[G0W0 and the Bethe-Salpeter equation, for the lowest exciton, which may be dark or indirect] rhombohedral BiI3 (space group R-3), on the r2SCAN+rVV10 structure: calculated optical gap = 3.33 eV; vs experiment: band gap 1.7 eV
[G0W0 and the Bethe-Salpeter equation, for the lowest exciton, which may be dark or indirect] Zn2MoO7Se (space group P21), on the r2SCAN structure: calculated optical gap = 4.55 eV